r²SCAN predicts that Y₂IrSn₄ (space group Amm2) has a mean Bader charge (Y) of 1.64 e, a mean Bader charge (Ir) of -1.63 e and a mean Bader charge (Sn) of -0.41 e. r²SCAN predicts that SrRu₄P₁₂ (space group Im3̄) has a mean Bader charge (Sr) of 1.44 e, a mean Bader charge (Ru) of 0.06 e and a mean Bader charge (P) of -0.14 e. r²SCAN gives CaIn₂Ge₂ (space group P3̄m1) a mean Bader charge (Ca) of 1.42 e, a mean Bader charge (In) of 0.38 e and a mean Bader charge (Ge) of -1.09 e. r²SCAN predicts that Zr₃NiP₂ (space group Pnma) has a mean Bader charge (Zr) of 1.35 e, a mean Bader charge (Ni) of -0.71 e and a mean Bader charge (P) of -1.66 e. r²SCAN predicts that Sc3Rh (space group Immm) has a mean Bader charge (Sc) of 0.93 e and a mean Bader charge (Rh) of -2.80 e. r2SCAN+rVV10 gives Hg₂SnS₂Br₂ (space group P2₁/c) a mean Bader charge (Hg) of 0.60 e, a mean Bader charge (Sn) of 1.17 e, a mean Bader charge (S) of -0.57 e and a mean Bader charge (Br) of -0.61 e. r²SCAN predicts that Rb₂LuSi₄O₁₀F (space group P2₁/m) has a mean Bader charge (Rb) of 0.89 e, a mean Bader charge (Lu) of 2.32 e, a mean Bader charge (Si) of 3.34 e, a mean Bader charge (O) of -1.66 e and a mean Bader charge (F) of -0.82 e. r2SCAN+rVV10 gives RbMo₂O₂F₉ (space group P2/c) a mean Bader charge (Rb) of 0.94 e, a mean Bader charge (Mo) of 3.06 e, a mean Bader charge (O) of -0.69 e and a mean Bader charge (F) of -0.63 e. r2SCAN+rVV10 gives C₆H₅AlO₆P₂ (space group P2₁/c) a mean Bader charge (Al) of 2.61 e, a mean Bader charge (H) of 0.20 e, a mean Bader charge (C) of -0.25 e, a mean Bader charge (P) of 3.72 e and a mean Bader charge (O) of -1.59 e. r2SCAN+rVV10 gives RbCeHgSe₃ (space group Cmcm) a mean Bader charge (Rb) of 0.82 e, a mean Bader charge (Ce) of 1.81 e, a mean Bader charge (Hg) of 0.22 e and a mean Bader charge (Se) of -0.95 e. r²SCAN predicts that Sm₂Mn₂Fe₁₅ (space group R3̄m) has a mean Bader charge (Sm) of 1.45 e, a mean Bader charge (Mn) of 0.33 e and a mean Bader charge (Fe) of -0.24 e. r²SCAN predicts that lanthanum dititanate (space group C2/m) has a mean Bader charge (La) of 2.22 e, a mean Bader charge (Ti) of 2.25 e and a mean Bader charge (O) of -1.28 e. r²SCAN gives Th₃NpN₆ (space group R3̄) a mean Bader charge (Th) of 2.47 e, a mean Bader charge (Np) of 2.36 e and a mean Bader charge (N) of -1.63 e. r²SCAN gives KAu(SeO₄)₂ (space group C2/m) a mean Bader charge (K) of 0.92 e, a mean Bader charge (Au) of 1.33 e, a mean Bader charge (Se) of 2.90 e and a mean Bader charge (O) of -1.01 e. r2SCAN+rVV10 predicts that BaCuScTeSe2 (space group Cmcm) has a mean Bader charge (Ba) of 1.43 e, a mean Bader charge (Cu) of 0.22 e, a mean Bader charge (Sc) of 1.77 e, a mean Bader charge (Te) of -1.01 e and a mean Bader charge (Se) of -1.20 e. r2SCAN+rVV10 predicts that tellurium disulfide (space group P3̄m1) has a mean Bader charge (Te) of 1.23 e and a mean Bader charge (S) of -0.61 e. r²SCAN gives MgCd2O3 (space group Cc) a mean Bader charge (Mg) of 1.73 e, a mean Bader charge (Cd) of 1.18 e and a mean Bader charge (O) of -1.37 e. r2SCAN+U predicts that Nd4Co3O10 (space group P21/c) has a mean Bader charge (Nd) of 2.19 e, a mean Bader charge (Co) of 1.48 e and a mean Bader charge (O) of -1.32 e. r2SCAN+rVV10 predicts that Sr₃Al₂As₄ (space group Pnnm) has a mean Bader charge (Sr) of 1.43 e, a mean Bader charge (Al) of 1.96 e and a mean Bader charge (As) of -2.05 e. r²SCAN predicts that BaAuSeF (space group Cmme) has a mean Bader charge (Ba) of 1.61 e, a mean Bader charge (Au) of -0.05 e, a mean Bader charge (Se) of -0.70 e and a mean Bader charge (F) of -0.86 e. r²SCAN gives Nb₄NiAs (space group P4/mcc) a mean Bader charge (Nb) of 0.62 e, a mean Bader charge (Ni) of -1.26 e and a mean Bader charge (As) of -1.21 e. r²SCAN predicts that Ca₂PdPt₃Sb₄ (space group P4̄m2) has a mean Bader charge (Ca) of 1.48 e, a mean Bader charge (Pd) of -0.56 e, a mean Bader charge (Pt) of -1.16 e and a mean Bader charge (Sb) of 0.27 e. r²SCAN gives BaSrCaMgSi₂O₈ (space group P3m1) a mean Bader charge (Ba) of 1.62 e, a mean Bader charge (Sr) of 1.62 e, a mean Bader charge (Ca) of 1.63 e, a mean Bader charge (Mg) of 1.77 e, a mean Bader charge (Si) of 3.30 e and a mean Bader charge (O) of -1.65 e. r²SCAN gives Zr₆Ni₁₆Al₇ (space group Fm3̄m) a mean Bader charge (Zr) of 1.49 e, a mean Bader charge (Ni) of -1.32 e and a mean Bader charge (Al) of 1.74 e. r²SCAN predicts that CaLaRh₄Ge₄ (space group P4/mmm) has a mean Bader charge (Ca) of 1.43 e, a mean Bader charge (La) of 1.58 e, a mean Bader charge (Rh) of -0.64 e and a mean Bader charge (Ge) of -0.12 e. r²SCAN gives YCu₁₁Zn (space group C2/m) a mean Bader charge (Y) of 1.77 e, a mean Bader charge (Cu) of -0.17 e and a mean Bader charge (Zn) of 0.05 e. r²SCAN gives LaAuIn3 (space group I4mm) a mean Bader charge (La) of 1.54 e, a mean Bader charge (Au) of -1.30 e and a mean Bader charge (In) of -0.08 e. r²SCAN predicts that Mn₂AgAu₈ (space group C2/m) has a mean Bader charge (Mn) of 1.04 e, a mean Bader charge (Ag) of 0.28 e and a mean Bader charge (Au) of -0.29 e. r2SCAN+U predicts that MnFe₃O₅ (space group Cmcm) has a mean Bader charge (Mn) of 1.54 e, a mean Bader charge (Fe) of 1.74 e and a mean Bader charge (O) of -1.35 e. r²SCAN predicts that Sr₂AuSn₃ (space group Fmmm) has a mean Bader charge (Sr) of 1.43 e, a mean Bader charge (Au) of -1.12 e and a mean Bader charge (Sn) of -0.58 e. r²SCAN predicts that Ag₇ZnAl₄ (space group C2/m) has a mean Bader charge (Ag) of -0.59 e, a mean Bader charge (Zn) of 0.20 e and a mean Bader charge (Al) of 0.98 e. r²SCAN gives Sc₂Hf₃N₄ (space group P3̄m1) a mean Bader charge (Sc) of 1.78 e and a mean Bader charge (N) of -1.94 e.